First-principles data

[mBEEF] MgZnS2 (I-42d): unit-cell volume = 342.1 Å³, number of formula units Z = 4